Calculated properties

Within r2SCAN, ZnWF6 (R-3) is found to have a heat of formation of -2.4 eV atom⁻¹.
Within optB86b-vdW, Zr2Sn (I4/mcm) is found to have a heat of formation of -0.5 eV atom⁻¹.
Within AM05, ZrNb3Pt8 (Immm) (remark: doubtful: it includes the strain energy of another functional's geometry) is found to have a heat of formation of -0.7 eV atom⁻¹.
AgCuZnSnTe4 (I-4) was studied in r2SCAN, where its heat of formation equals -0.3 eV atom⁻¹.
VNb5Sn2 (P-4m2) was studied in MACE-MPA-0 (machine-learned potential), where its heat of formation equals -0.2 eV atom⁻¹.
MgHfN2 (Pnma) was studied in r2SCAN, where its heat of formation equals -1.6 eV atom⁻¹.
Within r2SCAN, a random alloy of Cu2Cd0.083Mg0.917SiSe4 (Pmn21) is found to have a heat of formation of -0.6 eV atom⁻¹.
Tl2Lu3Cu5S8 (Cm) was studied in r2SCAN, where its heat of formation equals -1.2 eV atom⁻¹.
Within OFR2, In3Ga2Bi2 (C2/m) (remark: doubtful: it relaxed to a cell whose proportions differ from the given one's by over 8%) is found to have a heat of formation of 0.1 eV atom⁻¹.
RaVO3 (P63/mmc) was studied in r2SCAN, where its heat of formation equals -2.9 eV atom⁻¹.
VMo2B2 (P4/mbm) was studied in LDA, where its heat of formation equals -0.6 eV atom⁻¹.
Cs2NaCmF6 (Fm-3m) was studied in r2SCAN, where its heat of formation equals -3.5 eV atom⁻¹.
LaNdAcMnPO3Te (P4/nmm) was studied in HSE06, where its heat of formation equals -2.7 eV atom⁻¹.
Within r²SCAN+rVV10, Cs2CdH2Br6 (C2/m) is found to have a heat of formation of -1.1 eV atom⁻¹.
Within r2SCAN, MnCo4Ge6 (P-3m1) (no spin) is found to have a heat of formation of 0.2 eV atom⁻¹.
Sr2Ni4InSn3 (P-4m2) was studied in r2SCAN, where its heat of formation equals -0.4 eV atom⁻¹.